Calculated properties

Q: What does SG4 give for tetragonal AgAuGa2Se4 (No. 82) (under uniaxial strain of +1.5% in the [100] direction)?
A: The V/N is 24.2 Å^3/atom.

Q: What does r²SCAN+rVV10 give for monolayer Bi2Se3 on Mo(110) (remark: the sheet didn't stay whole)?
A: The rigid work of separation is 4.86 J/m², the vertical distance between the monolayer and the surface is 2.04 Å, the work function Φ of the contact is 4.66 eV and the vacuum-level shift ΔE_vac upon sheet adsorption is 0.421 eV.

Task: estimate the DFT-r2SCAN result for hexagonal Hf15Zr (No. 187).
Answer: bandgap calculated with spin–orbit coupling (SOC) 0.00 eV

Task: estimate the r²SCAN+rVV10 result for non-crystalline PTeSe (atomic ratio P:Te:Se = 10:30:60) (remark: a learned potential made the glass; its conductivities tend to be high).
Answer: Cahill-Pohl lower limit to the thermal conductivity at 300 K 0.25 W/(m K), high-temperature limit of the Cahill-Pohl minimum thermal conductivity 0.25 W/(m K), longitudinal acoustic (LA) sound velocity v_LA 2.19 km s⁻¹ and transverse speed of sound 1.16 km s⁻¹

Q: What does DFT-r2SCAN give for cubic Hg3S2F2 (No. 199)?
A: The Froehlich coupling parameter of the electron polaron is 2.15, the binding energy of the electron polaron is 50 meV, the polaron effective mass m*_p (electron) is 0.52 m_e and the average LO phonon energy is 23 meV.

Q: What does DFT-HSE06 give for Ga2Al2N3P (Cmm2)?
A: The electron effective mass is 0.25 m_e.

Q: What does DFT-r2SCAN give for trigonal Pd2ZnIn2 (No. 164)?
A: The incompressibility is 112 GPa.

Task: estimate the r²SCAN + SOC result for hole-type charge carriers in ilmenite-type ZnSnO3 (No. 148).
Answer: 300 K Seebeck coefficient when doped to 1e+18 carriers per cubic centimeter 795 μV K⁻¹, 300 K Seebeck coefficient when doped to 1e+19 carriers per cubic centimeter 596 μV K⁻¹, 300 K Seebeck coefficient when doped to 1e+20 carriers per cubic centimeter 398 μV K⁻¹ and 300 K Seebeck coefficient when doped to 1e+21 carriers per cubic centimeter 206 μV K⁻¹

Task: estimate the r²SCAN+rVV10 result for monoclinic C9H15N9OZn (No. 9).
Answer: elastic modulus c11 31.8 GPa, elastic modulus c12 18.3 GPa, elastic modulus c13 20.1 GPa, elastic modulus c22 29.1 GPa, elastic modulus c23 20.8 GPa and elastic modulus c33 30.9 GPa

Task: estimate the DFT-HSE06 result for CH2N5Rb (Pnma).
Answer: computed bandgap energy 5.54 eV

Task: estimate the HSE06 + SOC result for negative charge carriers (e⁻) in rhombohedral HfNCl (No. 166).
Answer: 600 K Seebeck coefficient when doped to 1e+18 carriers per cubic centimeter -653 μV K⁻¹, 600 K Seebeck coefficient when doped to 1e+19 carriers per cubic centimeter -454 μV K⁻¹, 600 K Seebeck coefficient when doped to 1e+20 carriers per cubic centimeter -256 μV K⁻¹ and 600 K Seebeck coefficient when doped to 1e+21 carriers per cubic centimeter -72 μV K⁻¹

Task: estimate the DFT-r2SCAN result for MgPd3B (P4/mbm).
Answer: plasma frequency 4.00 eV, √⟨v_F²⟩ 4.90 ×10⁵ m/s, resistivity–mean free path product (ρλ) 16.5 ×10⁻¹⁶ Ω m², lowest free-carrier plasma energy 3.83 eV, ħω_p (max) 4.08 eV and product of bulk resistivity and mean free path (ρ_0λ) along the optimal axis 16.4 ×10⁻¹⁶ Ω m²

Q: What does DFT-r2SCAN give for GaAl5N4P2 (P3m1)?
A: The lowest zone-centre optic mode frequency (negative when imaginary) is 68.96 1/cm.

Q: What does r²SCAN+rVV10 give for orthorhombic Rb2Mn3Te4 (No. 72)?
A: The V/N is 32.8 Å^3/atom.

Q: What does band alignment in G0W0 (on r²SCAN's bands) give for the (0001) surface of Sr3(BO3)2 (R-3c)?
A: The IP (G0W0, most stable surface) is 6.87 eV and the surface electron affinity χ at the G_0W_0 level is -0.64 eV.

Q: What does DFT-r2SCAN give for rhombohedral Al4Si4C7 (No. 166) (temperature: 300)?
A: The c-axis lattice thermal conductivity at 300 K from the Boltzmann transport equation with r2SCAN is 43.61 W/(m K).

Q: What does HISS give for orthorhombic RuIrCo3(010) (No. 44) (5.3 Å thick layer)?
A: The computed bandgap energy is 0.00 eV.

Task: estimate the r²SCAN+rVV10 result for monoclinic Sr3Y2UP6 (No. 12).
Answer: distance between the nearest uranium and phosphorus atoms 2.69 Å, distance between the nearest yttrium and phosphorus atoms 2.85 Å and distance between the nearest strontium and phosphorus atoms 3.03 Å

Q: What does GW (G0W0@r²SCAN) give for BaSr(CO3)2 (C2/c)?
A: The computed bandgap energy is 8.04 eV.

Task: estimate the DFT-r2SCAN result for monoclinic Cu2HfS3 (No. 12).
Answer: m_e* (DOS) 1.0 m_e, effective density of states in the conduction band at 300 K 2.7e+19 cm^-3, energy separation between the two lowest conduction bands 0.63 eV, hole effective mass m_h* 1.3 m_e, hole DOS effective mass 2.7 m_e and VB effective density of states at 300 K 1.1e+20 cm^-3

Q: What does r²SCAN + SOC give for electrons in MgZnGe2O6 (C2/c)?
A: The 600 K Seebeck coefficient when doped to 1e+18 carriers per cubic centimeter is -444 μV K⁻¹, the 600 K Seebeck coefficient when doped to 1e+19 carriers per cubic centimeter is -250 μV K⁻¹ and the 600 K Seebeck coefficient when doped to 1e+20 carriers per cubic centimeter is -92 μV K⁻¹.

Task: estimate the DFT-r2SCAN result for cubic TiPdCuIn (No. 216).
Answer: ΔE_f -0.40 eV/atom

Task: estimate the BEEF-vdW result for Ba2Ag4InSn3 (P-4m2).
Answer: DOS within ~0.4 eV of E_F 0.521 states/eV per atom

Task: estimate the r²SCAN with HSE06 band edges result for the Cd–c-BN(001) interface (remark: this method failed its lab check).
Answer: φ_Bn 3.38 eV and φ_Bp 2.40 eV